DFT results

TiFeRuGe (titanium iron ruthenium germanide) in F-43m by r2SCAN -> constant-volume heat capacity at 50 K 10.8 J/(mol K), constant-volume heat capacity at 100 K 45.6 J/(mol K), constant-volume heat capacity at 200 K 79.6 J/(mol K), constant-volume heat capacity at 298 K 90.0 J/(mol K), constant-volume heat capacity at 600 K 97.2 J/(mol K), constant-volume heat capacity at 1000 K 98.8 J/(mol K)
Sc2MgP2 (scandium magnesium phosphide) in P4/mbm by r2SCAN -> E above hull 129 meV atom⁻¹, E_coh 4.53 eV per atom, total density of states (TDOS) at E_F 0.11 per eV per atom, unrenormalised electronic heat capacity coefficient 1.35 mJ/(mol K²), ρ 3.29 g/cc
Zr-Cu-Zn compound Zr3CuZn2 in P4/mmm by r2SCAN -> E above hull 33 meV atom⁻¹, E_coh 4.22 eV per atom, total density of states (TDOS) at E_F 0.90 per eV per atom, unrenormalised electronic heat capacity coefficient 12.72 mJ/(mol K²), ρ 7.20 g/cc
La-Cr-Al compound LaCr2Al20 in Fd-3m by r2SCAN -> E above hull 4 meV atom⁻¹, E_coh 3.75 eV per atom, total density of states (TDOS) at E_F 0.44 per eV per atom, unrenormalised electronic heat capacity coefficient 23.7 mJ/(mol K²), ρ 3.45 g/cc
Na3PaF8 (sodium protactinium fluoride) in I4/mmm by r2SCAN -> constant-volume heat capacity at 50 K 53 J/(mol K), constant-volume heat capacity at 100 K 136 J/(mol K), constant-volume heat capacity at 200 K 228 J/(mol K), constant-volume heat capacity at 298 K 262 J/(mol K), constant-volume heat capacity at 600 K 289 J/(mol K), constant-volume heat capacity at 1000 K 295 J/(mol K)
MoO3 (molybdenum oxide) in P63/m by r²SCAN, harmonic, at constant volume -> isochoric heat capacity at 298 K from r2SCAN harmonic lattice dynamics 72.0 J/(mol K) [lab value: MoO3 (Pnma): heat capacity 74.98 J/(mol K) (298 K)]
Cs2Cu3CrF12 (cesium copper chromium fluoride) in R-3m by r²SCAN+U -> E above hull 0.0 meV atom⁻¹, total density of states (TDOS) at E_F 0.45 per eV per atom, unrenormalised electronic heat capacity coefficient 19.1 mJ/(mol K²), ρ 4.52 g/cc
Ti-Zn-Ga compound TiZnGa2 in C2/m by PBEsol+DMFT -> electronic specific-heat coefficient γ 2.960 mJ/(mol K²)
Pd3Ni13 in P-6m2 by PBEsol+DMFT -> electronic specific-heat coefficient γ 383.8 mJ/(mol K²)
Li2FeSiO4 in Pmn21 by r²SCAN+U -> constant-volume heat capacity at 50 K 12.8 J/(mol K), constant-volume heat capacity at 100 K 42.4 J/(mol K), constant-volume heat capacity at 200 K 100.0 J/(mol K), constant-volume heat capacity at 298 K 136.0 J/(mol K), constant-volume heat capacity at 600 K 177.6 J/(mol K), constant-volume heat capacity at 1000 K 191.2 J/(mol K)
Mg3GaN (magnesium gallium nitride) in Pm-3m by r2SCAN -> lowest zone-centre optic mode frequency (negative when imaginary) 162.2 cm^-1, average linear thermal expansion coefficient at 300 K 13.15 ppm/°C, macroscopic Grüneisen parameter at 300 K 1.389, isobaric heat capacity at 300 K 110.20 J/(mol K), absolute entropy at 298.15 K 124.20 J/(mol K)
Hf2PTe in P63/mmc by r2SCAN -> E above hull 18 meV atom⁻¹, E_coh 5.74 eV per atom, total density of states (TDOS) at E_F 0.34 per eV per atom, unrenormalised electronic heat capacity coefficient 3.16 mJ/(mol K²), ρ 10.25 g/cc, energy of formation including the spin-orbit interaction -1.135 eV per atom
MnFe2ZnC (manganese iron zinc carbide) in P4/mmm by r2SCAN -> E above hull 89 meV atom⁻¹, E_coh 4.29 eV per atom, total density of states (TDOS) at E_F 0.50 per eV per atom, unrenormalised electronic heat capacity coefficient 5.85 mJ/(mol K²), ρ 7.00 g/cc
Sr2Rh4Sb3As in P-4m2 by r2SCAN -> E above hull 23 meV atom⁻¹, E_coh 4.37 eV per atom, total density of states (TDOS) at E_F 0.49 per eV per atom, unrenormalised electronic heat capacity coefficient 11.6 mJ/(mol K²), ρ 7.97 g/cc, energy of formation including the spin-orbit interaction -0.784 eV per atom
SmIr2P2 (samarium iridium phosphide) in P4/nmm by r2SCAN (remark: 4f levels left out) -> E above hull 0.0 meV atom⁻¹, total density of states (TDOS) at E_F 0.31 per eV per atom, unrenormalised electronic heat capacity coefficient 3.65 mJ/(mol K²), ρ 12.13 g/cc, energy of formation including the spin-orbit interaction -1.112 eV per atom
Hf3NiGe2 (hafnium nickel germanide) in Pnma, (100) face, 10.6 Å film by PBEsol+DMFT -> electronic specific-heat coefficient γ 9.714 mJ/(mol K²)